crystal	symmetry	functional	Y-site Vzz [×10²¹ V/m²]	EFG asymmetry parameter η at the Y site
LaYIrGa	Amm2	r²SCAN	-4.40	0.56